compound & symmetry & case & method & result \\
\hline
Zr$_{2}$FePtSb$_{2}$ & I$\bar{4}$2d, tetragonal & conduction-band electrons & HSE06 + SOC & Seebeck coefficient at 900 K (doping 1e+18 per cm³) -797 μV/K; Seebeck coefficient at 900 K (doping 1e+19 per cm³) -603 μV/K; Seebeck coefficient at 900 K (doping 1e+20 per cm³) -406 μV/K; Seebeck coefficient at 900 K (doping 1e+21 per cm³) -216 μV/K \\
CdInPS & R3m & electrons & HSE06 + SOC & Seebeck coefficient at 900 K (doping 1e+18 per cm³) -376 μV/K; Seebeck coefficient at 900 K (doping 1e+19 per cm³) -191 μV/K; Seebeck coefficient at 900 K (doping 1e+20 per cm³) -67 μV/K \\
CaSn$_{2}$O$_{5}$ & P$\bar{1}$, triclinic & conduction-band electrons & r²SCAN + SOC & Seebeck coefficient at 900 K (doping 1e+18 per cm³) -498 μV/K; Seebeck coefficient at 900 K (doping 1e+19 per cm³) -302 μV/K; Seebeck coefficient at 900 K (doping 1e+20 per cm³) -128 μV/K \\
β-zinc pyrovanadate & C2/m, monoclinic & hole carriers & r²SCAN + SOC & Seebeck coefficient at 900 K (doping 1e+18 per cm³) 802 μV/K; Seebeck coefficient at 900 K (doping 1e+19 per cm³) 604 μV/K; Seebeck coefficient at 900 K (doping 1e+20 per cm³) 406 μV/K; Seebeck coefficient at 900 K (doping 1e+21 per cm³) 211 μV/K \\